crystal & space group & theory & position of the reflectivity dip [nm] & reflectance R(λ_dip) [%] \\
\hline
ordered CoSn0.5Ge0.5 & P21/c & r2SCAN & 490 & 41 \\
Sc6Sn2CN & P4/mmm & r2SCAN & 610 & 36 \\
Li2Pt & P6/mmm & r2SCAN & 700 & 48 \\
ScMgPd4Ga2 & P4/mmm & r2SCAN & 440 & 38 \\